{"formula": "triclinic C7H7ClN2O", "sg": "P-1", "xc": "r²SCAN+D3(BJ)", "remark": "doubtful", "me* [mₑ]": 2.40}
{"formula": "orthorhombic CsCaAlF6", "sg": "Imma", "xc": "DFT (r2SCAN)", "me* [mₑ]": 0.53}
{"formula": "triclinic C9H10N2O5", "sg": "P-1", "xc": "r²SCAN+rVV10", "me* [mₑ]": 3.70}
{"formula": "triclinic LiBiCuO3", "sg": "P-1", "xc": "DFT (r2SCAN)", "me* [mₑ]": 4.30}